| Crystal | Space group | System | Functional | Remark | 600 K Seebeck coefficient when doped to 1e+18 carriers per cubic centimeter [uV/K] | 600 K Seebeck coefficient when doped to 1e+19 carriers per cubic centimeter [uV/K] | 600 K Seebeck coefficient when doped to 1e+20 carriers per cubic centimeter [uV/K] | 600 K Seebeck coefficient when doped to 1e+21 carriers per cubic centimeter [uV/K] |
|---|---|---|---|---|---|---|---|---|
| LaAg₅F₈ | #119 | holes | HSE06 + SOC | The holes are so heavy that they may hop rather than move in bands, which the calculation assumes | 802 | 604 | 405 | 204 |